Calculated properties

DFT (LDA) gives the cesium sodium fluoride CsNaF$_2$ (P4/mmm) a unit cell volume of 81.28 Å³, a number of formula units Z of 1 and a volume per atom of 20.32 Å³. DFT (r2SCAN) predicts that the barium strontium magnesium arsenide BaSr$_3$Mg$_2$As$_4$ (Cm) has a volume of the unit cell of 598.0 Å³ and a number of formula units Z of 2. r2SCAN+U predicts that the lanthanum molybdenum oxide La$_2$Mo$_2$O$_7$ (Pnnm) has a volume of the unit cell of 294.6 Å³ and a number of formula units Z of 2. DFT (LDA) predicts that the scandium palladium sulfide ScPd$_5$S (P4/mmm) has a cell volume V of 103.9 Å³ and a number of formula units Z of 1. DFT-PBEsol predicts that TiNbAlC (P-3m1) has a cell volume of 111.9 Å³ and a number of atoms in the cell of 8. DFT (r2SCAN) predicts that the mercury tungsten sulfide HgWS$_2$ (P$\bar{6}$m2) has a conventional cell volume (4 atoms) of 85.16 Å³. DFT-PBEsol predicts that the lithium scandium arsenide Li$_3$ScAs$_2$ (P$\bar{3}$m1) has a conventional cell volume of 93.49 Å³ and a number of atoms in the cell of 6. HISS predicts that Zr6Ti4AgAu (I4/mmm) has a volume of the unit cell of 487.6 Å³ and a number of formula units Z of 2. r2SCAN+rVV10 gives Mg$_5$O$_6$H$_2$ (P$\bar{3}$m1) a unit cell volume (Z = 1) of 113.5 Å³. r2SCAN0 predicts that rhombohedral TiF3 (R-3c) has a conventional cell volume (hexagonal axes) of 342.5 Å³ and a number of atoms in the cell of 24. PET-OMat-S (machine-learned potential) gives Hf2Ti2CN3 (P4mm) a unit-cell volume of 87.69 Å³, a number of formula units Z of 1 and a volume per atom of 10.96 Å³. r2SCAN+U gives K2Hg3NiO6 (R-3) a cell volume (hexagonal axes) of 613.4 Å³ and a number of atoms in the cell of 36. DFT-PBEsol predicts that Mo$_3$Ge$_2$Si$_4$ (C222) has a unit cell volume (18 atoms) of 247.6 Å³. DFT (r2SCAN) predicts that the zirconium ruthenium osmium boride Zr$_3$Ru$_2$OsB$_3$ (P2/m) has a unit cell volume (Z = 2) of 239.6 Å³. DFT (r2SCAN) predicts that the Mn-V-Ga compound Mn$_2$VGa (P4/mmm) has a cell volume V (4 atoms) of 56.28 Å³. PET-MAD-S 1.6 (machine-learned potential) predicts that the yttrium scandium arsenide YScAs$_2$ (P4/mmm) has a volume of the conventional unit cell (4 atoms) of 91.05 Å³. DFT (r2SCAN) gives K2Li2PtO4 (C2/m) a volume of the unit cell (Z = 2) of 216.7 Å³. PET-OMAD-S (machine-learned potential) predicts that the zirconium titanium oxide ZrTiO$_4$ (Cmmm) has a conventional cell volume of 138.0 Å³ and a number of atoms in the cell of 12. SevenNet-0 (machine-learned potential) gives Sc$_3$C$_2$Cl (P$\bar{3}$m1) a conventional cell volume of 87.78 Å³, a number of atoms in the cell of 6 and a volume per atom of 14.63 Å³. DFT (r2SCAN) predicts that ullmannite-type PdSbTe has a unit cell volume (Z = 4) of 288.7 Å³. OFR2 predicts that TaFe3 (Fm-3m) has a unit cell volume (Z = 4) of 198.4 Å³. DFT (LDA) predicts that the Ti-V-Ni compound Ti$_2$VNi$_3$ (R$\bar{3}$m) has a volume of the conventional unit cell (hexagonal axes) of 220.9 Å³ and a number of atoms in the cell of 18. r2SCAN+rVV10 gives Rb2PbHg2Te4 (C2/m) a cell volume of 650.7 Å³, a number of formula units Z of 2 and a volume per atom of 36.15 Å³. DFT (r2SCAN) predicts that Mo10AlSn (C2/m) has a unit cell volume of 381.1 Å³ and a number of atoms in the cell of 24. DFT-PBEsol predicts that WSiO$_4$ (I4$_1$md) has a unit cell volume (Z = 4) of 226.4 Å³. hybrid DFT (HSE06) gives the calcium tin antimonide Ca$_2$SnSb$_2$ (Immm) a unit cell volume of 295.1 Å³ and a number of formula units Z of 2. r2SCAN+rVV10 gives Ruddlesden-Popper Zr$_2$Ba$_3$S$_7$ (I4/mmm) a unit cell volume of 638.6 Å³ and a number of formula units Z of 2. DFT (r2SCAN) predicts that the Cs-Na-Au compound CsNa$_2$Au$_3$ (P4/mmm) has a volume of the conventional unit cell (Z = 1) of 157.8 Å³ and a volume per atom of 26.30 Å³. PET-OMat-S (machine-learned potential) gives the rubidium silver iodide Rb$_3$AgI$_4$ (Cmmm) a cell volume (Z = 2) of 800.2 Å³. WC predicts that beta-HgS has a cell volume V (8 atoms) of 205.5 Å³. r2SCAN+U+rVV10 predicts that the manganese tin chloride MnSn$_5$Cl$_{12}$ (C2/m) has a volume of the unit cell of 1016 Å³ and a number of atoms in the cell of 36. DFT (r2SCAN) gives PdBr2 (P21/c) a conventional cell volume of 335.9 Å³ and a number of formula units Z of 4.